formula & symmetry & method & result \\
\hline
trigonal CdAlIO6 & P-31c, trigonal & r2SCAN meta-GGA & principal component of the electric field gradient at the cadmium site -2.79 ×10²¹ V/m²; EFG asymmetry parameter η at the Cd site 0.00; principal component of the electric field gradient at the aluminum site 0.62 ×10²¹ V/m²; EFG asymmetry parameter η at the Al site 0.00; unsigned quadrupole coupling constant (QCC) of Al 2.20 MHz; highest ν_NQR(Al) 0.659 MHz \\
trigonal palladium dioxide (PdO2) & P-3m1, trigonal & PBEsol+DMFT & largest lasting magnetic moment of any d shell in the paramagnetic regime 0.023 μ_B; largest instantaneous d-shell magnetic moment 1.110 μ_B \\